{"compound": "MnPdSeS3", "space_group": "Cm", "system": "-0.8% uniaxial strain along [010]", "method": "r²SCAN+rVV10", "longest distance from Pd to its first shell of neighbours [Å]": 2.498, "mean transverse strain [%]": 0.475}